Computed values

1. Ge<sub>2</sub>OF<sub>5</sub> (C2/m, monoclinic): r2SCAN meta-GGA nearest neighbours (Ge–F) 1.76 Å, nearest neighbours (Ge–O) 1.88 Å